cubic PtCu2Al (space group No. 225) by MACE-MPA-0 (machine-learned potential) → lowest zone-center optical phonon frequency (negative if imaginary) 150.6 1/cm
hexagonal Hf2InB2 (space group No. 187) by DFT (r2SCAN) → flat-surface solar absorptance 49 %, plasmonic figure of merit −ε′/ε″ at 633 nm 0.00, reflectivity at 633 nm 46 %, ΔR between polarizations at 633 nm 1 points, ratio of the two largest principal plasma energies (smaller/larger) 1
rhombohedral Ca2BiBr (space group No. 166) by r2SCAN+rVV10 → D_calc 4.76 g/cm3, energy relative to competing phases 85 meV/atom, cohesive energy E_c 3.59 eV per atom
trigonal Ge2Ga2Te5 (space group No. 164), -1.6% biaxial strain in the (0001) plane by rev-vdW-DF2 → unit-cell parameter a 4.065 Å, length of lattice vector c 16.79 Å, D_calc 6.377 g/cm3, average distance from each atom to its closest neighbor 2.826 Å, min. Ge–1NN distance 2.889 Å, maximum distance from Ge to its first-shell neighbors 2.962 Å
NaZnP (space group R3m) by r2SCAN+rVV10 → mean atomic volume 21.6 Å3/atom
cubic Zr2Ir6B (space group No. 225) by DFT (r2SCAN) → modulus of rigidity (G) 153.8 GPa, elastic modulus (E) 392 GPa
trigonal YbZn2As2 (space group No. 164) by DFT (r2SCAN) → mean atomic volume 20.4 Å3/atom
tetragonal LaC2 (space group I4/mmm), at 12 GPa by DFT (PBEsol) → density of states N(E) averaged over approximately E_F ± 0.2 eV 0.298 states/eV per atom, Fermi velocity averaged over the Fermi surface 7.966 10⁵ m/s, direction-averaged Drude plasma frequency 6.223 eV, in-plane Drude plasma frequency 5.804 eV, intraband plasma frequency ω_p (E ∥ c) 6.987 eV, (ρλ)_avg over directions 11.34 10⁻¹⁶ Ω m²
cubic LiMgIrAl (space group No. 216) by DFT (r2SCAN) → ΔE_f -0.59 eV per atom
hexagonal SrLaBr5 (space group No. 176) by DD-r2SCANH with spin-orbit coupling → computed E_g 5.80 eV
10^17.65 cm⁻³ P-doped ZnTe from growth at 450 °C and anion share 0.35 by VASP (PBEsol) (remark: an upper limit) → log10 of the compensating charge concentration in cm⁻³ 12
trigonal ordered GaP0.5As0.5 (space group No. 156) by HSE06@PBE → computed smallest direct gap 1.427 eV; vs experiment: GaP0.5As0.5 (alloy, F-43m): smallest direct gap 2.04 eV (polycrystal, 1e+17 carriers per cm³, 300 K, electroreflectance)